compound	space group	theory	energy above the hull (EAH) [meV/atom]	energy of cohesion [eV per atom]	DOS at E_F [per eV per atom]	band-structure Sommerfeld coefficient γ_band [mJ/(mol K²)]	D_calc [g/cc]	E_form (SOC) [eV per atom]
Sn₄Rh₂Sr	Pnma, no. 62	r²SCAN	25	4.25	0.31	5.11	8.35	-0.568
RhPt₂Te₆	C2/m, no. 12	r²SCAN+rVV10	56	4.08	0.35	7.47	8.68	-0.396